- Cr2Mn3Ga [P4/mmm]: DFT (r2SCAN) ratio of the second-greatest to the greatest of the three principal plasma energies 1, share of sunlight that a flat surface absorbs 46 %, transmittance of daylight through a film 10 nm thick 32 %, plasmonic quality −ε1/ε2 at 633 nm 0.00, reflectance at 633 nm 48 %, contrast of the reflectance between polarisations at 633 nm 5 points